Computed values

At the hybrid DFT (HSE06) level, Pb3TiO5 [P2_1, no. 4] shows a formation energy of -1.77 eV/atom. At the DFT (r2SCAN) level, an In dopant on an Al site in amorphous O0.6Al0.4 (averaged over sites) (remark: the same calculation in HSE06 failed its lab check; a learned potential made the glass) shows a transition level above valence band (+1/0) of -0.10 eV, a transition level above valence band (0/-1) of 4.24 eV, a transition level above valence band (-1/-2) of 3.18 eV and a transition level above valence band (0/-2) of 3.71 eV. According to HSE06+D3(BJ), MgBiSbF12 [P1, no. 1] has a bulk modulus of 19 GPa. According to DFT (PBEsol), TaRhPt2 [P4/mmm, no. 123] has an elastic Debye temperature of 373.1 K. According to r2SCAN+rVV10, LaY2Sb [Cmcm, no. 63] has a site moments (La) of 0.23 μB. According to r2SCAN+rVV10, Ti2Ni3As4 [P3m1, no. 156] has a magnetic moment of 0.00 μB/atom. According to r2SCAN+rVV10, amorphous Hf0.63Al0.19Zr0.18O1.905 (remark: a learned potential made the glass) has a density of 7.958 g/cm³, a Young's modulus of 148.002 GPa, a mean coordination of the cations of 6.196, a mean bond length of 2.073 Å and a formation energy of -3.630 eV/atom. At the r2SCAN with spin–orbit coupling level, Rb2SnAs2 [Ibam, no. 72] (remark: The undoped crystal's own electrons and holes change the coefficient by 10 μV/K or more up to 10¹⁸ per cm³ at 900 K, and the second set's often at heavier doping and lower temperature too. Those values hang on the gap, and on giving electrons and holes the same relaxation time. r2SCAN usually makes a gap too narrow) shows a undoped Seebeck coefficient (600 K) of -393 μV/K and a undoped Seebeck coefficient (900 K) of -337 μV/K.